First-principles data

Ge₃La₂MgPd₄ (P4̄m2) was studied in r²SCAN, where its D(EF) equals 0.45 per eV per atom.
AuPt₆V (P4/mmm) was studied in r²SCAN, where its D(EF) equals 1.05 per eV per atom.
CoGe₂PdY (I4̄m2) was studied in r²SCAN, where its D(EF) equals 0.37 per eV per atom.
PdPt6Cu (P4/mmm) was studied in r²SCAN, where its D(EF) equals 1.02 per eV per atom.
Within r²SCAN, GaPd₂Sr₂Zn (Ibam) is found to have a D(EF) of 0.54 per eV per atom.
NiRh₃Zn₂ (Cmmm) was studied in r²SCAN, where its D(EF) equals 0.49 per eV per atom.
Within r²SCAN, AlGaZn₄ (F4̄3m) is found to have a D(EF) of 0.33 per eV per atom.
Ca2Pd12As7 (P-3) was studied in r²SCAN, where its D(EF) equals 0.55 per eV per atom.
Within r²SCAN, NiCuZnGa (F-43m) is found to have a D(EF) of 0.32 per eV per atom.
Within r2SCAN+U, NbO₃₂Ti₁₅ (P4̄m2) is found to have a D(EF) of 0.098 per eV per atom.
Within r²SCAN, Ir₄NiSi₃Y₂ (P4̄m2) is found to have a D(EF) of 0.47 per eV per atom.
Ba2Au3GaGe4 (P-4m2) was studied in r²SCAN, where its D(EF) equals 0.39 per eV per atom.
CrFe2 (P-3m1) was studied in r²SCAN, where its D(EF) equals 0.81 per eV per atom.
Within r²SCAN, La2RhPd3Ge4 (P-4m2) is found to have a D(EF) of 0.55 per eV per atom.
Within r²SCAN, Al₈LaPd₂ (C2/m) is found to have a D(EF) of 0.18 per eV per atom.
Within r²SCAN, CaPd₃Sn₂ (Pnma) is found to have a D(EF) of 0.41 per eV per atom.
As₂NiSr (Cmcm) was studied in r²SCAN, where its D(EF) equals 0.33 per eV per atom.
Within r²SCAN, AlHf₃Mn₂ (P4/mmm) is found to have a D(EF) of 0.51 per eV per atom.
Sc4Ru2PdSn (R-3m) was studied in r²SCAN, where its D(EF) equals 0.51 per eV per atom.
LaScNi2Si4 (Amm2) was studied in r²SCAN, where its D(EF) equals 0.36 per eV per atom.
Li₂Ni₁₂P₇ (P6̄) was studied in r²SCAN, where its D(EF) equals 0.52 per eV per atom.
Within r²SCAN, Cr₂GeS₄ (Fd3̄m) is found to have a D(EF) of 0.36 per eV per atom.
MgZn (Pm-3m) was studied in r²SCAN, where its D(EF) equals 0.29 per eV per atom.
Within r²SCAN, Au₈CrIn₂ (Immm) is found to have a D(EF) of 0.33 per eV per atom.
Within r2SCAN+rVV10, AsCo₂Te₂ (P6₃/mmc) is found to have a D(EF) of 0.47 per eV per atom.
Bi₂FLa₂OS₄ (P4̄m2) was studied in r²SCAN, where its D(EF) equals 0.26 per eV per atom.
Within r²SCAN, Ba₃Ge₂Pd₄ (C2/m) is found to have a D(EF) of 0.61 per eV per atom.
CuF₁₁Pd₂ (Ibam) was studied in r2SCAN+rVV10, where its D(EF) equals 0.72 per eV per atom.
Within r²SCAN, CaGaInIr (Cmc2₁) is found to have a D(EF) of 0.50 per eV per atom.
Bi₆GaO₁₂ (R3̄) was studied in r²SCAN, where its D(EF) equals 0.56 per eV per atom.
Within r²SCAN, Ru3Rh6Pt2 (P-1) is found to have a D(EF) of 1.05 per eV per atom.
BrCY (C2/m) was studied in r2SCAN+rVV10, where its D(EF) equals 0.24 per eV per atom.